DFT results

According to r2SCAN+rVV10, an ordered InTe0.75Se0.25(1 0 -1) slab [P2/c, #13] (top layer In4Te3Se, then In4Te3Se) has a work function of 4.43 eV.

According to PET-OMAD-S (machine-learned potential), ordered CuAl0.5Ga0.5S2 [I-4, #82] has a volume of 18.2 Å³ per atom.

At the DFT-r2SCAN level, ordered ScPtIn1.5Ga0.5 [Cm, #8] shows a reflectance (450 nm) of 51 %, a reflectance (550 nm) of 51 %, a reflectance (633 nm) of 54 % and a reflectance (650 nm) of 55 %.

At the DFT-r2SCAN level, Cu3CaLi4F12 [Im-3, #204] shows a volume of 9.8 Å³ per atom.

At the DFT-r2SCAN level, CuPt8Fe2 [C2/m, #12] shows a states at Fermi level with spin-orbit coupling of 0.71 per eV per atom and a cohesive energy with spin-orbit coupling of 5.13 eV/atom.

According to SCAN, InAuBa2O4 [P4/mmm, #123] (remark: doubtful: it includes the strain energy of another functional's geometry) has a formation energy of -2.17 eV per atom.

At the DFT-HSE06 level, CuNa2As [Cmcm, #63] shows a theoretical least direct gap of 1.39 eV and a theoretical band gap with spin-orbit coupling of 1.27 eV.

At the DFT-r2SCAN level, La3Ga2 [P4/mbm] shows a states at the Fermi level per eV per atom of its element (La 5d) of 0.95, a states at the Fermi level per eV per atom of its element (La 4f) of 0.092, a states at the Fermi level per eV per atom of its element (Ga 4s) of 0.016 and a states at the Fermi level per eV per atom of its element (Ga 4p) of 0.57.

At the DFT-HSE06 level, Ta2AlC MAX phase [P63/mmc] shows a formation energy of -0.65 eV per atom.

At the r2SCAN+rVV10 with HSE06 band edges level, a missing O atom in PtO2N2 [R-3m, #166] shows an emission width at 300 K (hole capture at charge -1) of 0.36 eV.

According to DFT-r2SCAN, a Zn2BaSi2O7(1 1 1) slab [Cmcm, #63] (top layer Ba, then 2 O) has a filled surface states above valence top of 0.14 eV and a tensile surface stress averaged over directions of -0.2 N/m.

According to DFT-r2SCAN, a Sn4Co(0 1 0) slab [Ccce, #68] (11.5 Å film) (remark: doubtful: this method may have relaxed the cell to another structure than the given one) has a surface energy of 0.54 J/m².

According to r2SCAN+rVV10, PaGa2SrI8 [P2/m, #10] has an energy above hull of 74 meV/atom, a cohesive energy of 3.22 eV/atom, a density of 4.73 g/cm³ and a formation energy with spin-orbit coupling of -0.999 eV/atom.

At the DFT-r2SCAN level, YNiGa3Al [Cmcm] shows a field gradient Vzz (Y) of 3.74 ×10²¹ V/m², a field gradient's asymmetry (Y) of 0.17, a field gradient Vzz (Ni) of -2.35 ×10²¹ V/m², a field gradient's asymmetry (Ni) of 0.09, a quadrupole coupling size (Ni) of 9.21 MHz and a highest NQR line (Ni) of 4.61 MHz.

According to DFT-r2SCAN, Y8P3NSe4 [R-3m, #166] has a states at the Fermi level of 0.31 per eV per atom.

According to HSE06 + SOC, free carriers (electrons) in SnPdZr [F-43m, #216] has a Seebeck coefficient at 600 K (doping 1e+18 per cm³) of -552 μV/K, a Seebeck coefficient at 600 K (doping 1e+19 per cm³) of -418 μV/K, a Seebeck coefficient at 600 K (doping 1e+20 per cm³) of -227 μV/K and a Seebeck coefficient at 600 K (doping 1e+21 per cm³) of -76 μV/K.